Ti2O9P2 (P-1); r2SCAN; hole mass (at 21° from [11−1]) 6.2 m_e; hole mass (at 27° from [1−11]) 13 m_e; hole mass (at 10° from [011]) 31 m_e
I-42d MgGeP2(001) on F-43m GaAs(100); r2SCAN+rVV10 with HSE06 band edges; valence offset (film less substrate) -0.692 eV; conduction offset (film less substrate) 0.0877 eV
Pmn2_1 Cu3AsS4 (010)/Fdd2 Sr3P4 (010); r2SCAN+rVV10; work of separation 0.993 J/m²; shortest distance across 2.14 Å; interface dipole 1.52 eV
Al2Cu5Pd (P4/mmm); r2SCAN; shear modulus 48 GPa; Young's modulus 132 GPa
KAcSe2 (R-3m); HSE06+BSE; binding energy of the lowest direct exciton 0.482 eV; energy of the lowest bright exciton 3.141 eV; refractive index at 589 nm with excitons 2.504
MoWTaNb (Pmmm); HSEsol; lowest optical phonon at the zone centre (negative if imaginary) 159.2 cm⁻¹
ZnPd2Mg6(11-20) surface (P-3m1), 4.6 Å film; PBEsol; surface energy 0.83 J/m2
white tin (tin), -2.4% uniaxial strain along [100]; r2SCAN; lowest optical phonon at the zone centre (negative if imaginary) 45.40 cm⁻¹; electron-phonon coupling constant λ 0.826; electrons' mean free path at 300 K 8.467 nm; vs experimental value: unstrained Sn (I41/amd): electron–phonon coupling constant = 0.72 (tunnelling)
Nb4Si3GeSe4 (I-42m); rVV10; volume 19.3 Å³/atom
Zn3Rh2Sr (P6/mmm); r2SCAN; plasma frequency 2.85 eV; rms Fermi velocity 5.04 ×10⁵ m/s; resistivity times mean free path 32.1 ×10⁻¹⁶ Ω m²; lowest plasma frequency 2.54 eV; highest plasma frequency 3.39 eV; resistivity times mean free path along best axis 25.0 ×10⁻¹⁶ Ω m²
Na2Mg(SeO4)2·2H2O (P-1); r2SCAN; isochoric specific heat at 298 K 0.775 J/(g K)
GaCo6V (P4/mmm); r2SCAN; mean Bader basin volume (V) 9.2 Å³; mean Bader basin volume (Co) 11.6 Å³; mean Bader basin volume (Ga) 11.7 Å³
SrH2PbO2Br2 (Cm); r2SCAN; formation energy -1.74 eV/atom
Ag4Ca2Sr (Immm); r2SCAN; nearest neighbours (Ag–Ag) 2.75 Å; nearest neighbours (Ca–Ag) 3.13 Å; nearest neighbours (Sr–Ag) 3.38 Å
V2O5 (vanadium(V) oxide) (Pnma), substitutional Cl on the O site (Cl_{O}), site 4c at 0.29 0.25 0.88; HSE06; transition level above valence band (+1/0) 2.43 eV; transition level below conduction band (+1/0) 1.13 eV
CrIn3O6 (R-3); r2SCAN+U; shear modulus 72.1 GPa; Young's modulus 191 GPa; Poisson ratio 0.32; density 6.68 g/cm³; hydrostatic bulk modulus 178 GPa; universal anisotropy index 0.24